Calculated properties

LDA gives ordered Zn₀.₂₅Cd₀.₇₅Te [P4̄3m, No. 215] (remark: doubtful: it includes the strain energy of another functional's geometry) an E_mix (ref. CdTe and ZnTe, both F4̄3m) of 6.157 meV/atom.